| Formula | Symmetry | Theory | Result |
|---|---|---|---|
| La2Ni3CuSi4 | P-4m2, No. 115 | r2SCAN | EFG tensor eigenvalue V_zz for La 5.09 ×10²¹ V/m²; η_Q(La) 0.31; La quadrupolar coupling constant C_Q (absolute value) 25.3 MHz; La NQR frequency ν_NQR (highest line) 5.38 MHz; EFG tensor eigenvalue V_zz for Cu -0.31 ×10²¹ V/m²; η_Q(Cu) 0.00 |
| La3Ag4P4O2 | I4/mmm | r2SCAN | EFG tensor eigenvalue V_zz for Ag -9.04 ×10²¹ V/m²; η_Q(Ag) 0.71; EFG tensor eigenvalue V_zz for O 0.35 ×10²¹ V/m²; η_Q(O) 0.00; O quadrupolar coupling constant C_Q (absolute value) 0.216 MHz; O NQR frequency ν_NQR (highest line) 0.065 MHz |
| AgRhF7 | Pnma, No. 62 | r2SCAN | EFG tensor eigenvalue V_zz for Ag 16.4 ×10²¹ V/m²; η_Q(Ag) 0.01; EFG tensor eigenvalue V_zz for Rh 18.0 ×10²¹ V/m²; η_Q(Rh) 0.03 |
| CaBeZr2N4 | Cmcm, No. 63 | r2SCAN | EFG tensor eigenvalue V_zz for Ca 1.40 ×10²¹ V/m²; η_Q(Ca) 0.92; Ca quadrupolar coupling constant C_Q (absolute value) 1.39 MHz; Ca NQR frequency ν_NQR (highest line) 0.270 MHz; EFG tensor eigenvalue V_zz for Be -0.30 ×10²¹ V/m²; η_Q(Be) 0.32 |
| K2TcI2Br4 | C2/m | r2SCAN+rVV10 | EFG tensor eigenvalue V_zz for K 0.21 ×10²¹ V/m²; η_Q(K) 0.20; K quadrupolar coupling constant C_Q (absolute value) 0.303 MHz; K NQR frequency ν_NQR (highest line) 0.152 MHz; EFG tensor eigenvalue V_zz for Tc 1.39 ×10²¹ V/m²; η_Q(Tc) 0.00 |
| La6C2O2N | C2/m, No. 12 | r2SCAN | EFG tensor eigenvalue V_zz for C -0.30 ×10²¹ V/m²; η_Q(C) 0.72; EFG tensor eigenvalue V_zz for O -0.49 ×10²¹ V/m²; η_Q(O) 0.06; O quadrupolar coupling constant C_Q (absolute value) 0.301 MHz; O NQR frequency ν_NQR (highest line) 0.090 MHz |
| CaPt2Si2 | I4/mmm, No. 139 | r2SCAN | EFG tensor eigenvalue V_zz for Ca 2.12 ×10²¹ V/m²; η_Q(Ca) 0.00; Ca quadrupolar coupling constant C_Q (absolute value) 2.09 MHz; Ca NQR frequency ν_NQR (highest line) 0.448 MHz; EFG tensor eigenvalue V_zz for Si -1.72 ×10²¹ V/m²; η_Q(Si) 0.00 |
| C7H11ClN2O2S | P-1 | r2SCAN+rVV10 | EFG tensor eigenvalue V_zz for S 20.3 ×10²¹ V/m²; η_Q(S) 0.99; S quadrupolar coupling constant C_Q (absolute value) 34.1 MHz; S NQR frequency ν_NQR (highest line) 19.6 MHz; EFG tensor eigenvalue V_zz for Cl 3.76 ×10²¹ V/m²; η_Q(Cl) 0.11 |